Simulation summary

BaCo2F6 [Fm-3m] (ion: F, by: vacancy, directions: 3) was studied in a learned potential (on structures that it relaxed and DFT didn't), where its activation energy for fluorine migration in all three dimensions by the vacancy mechanism, from a machine-learned interatomic potential equals 0.43 eV.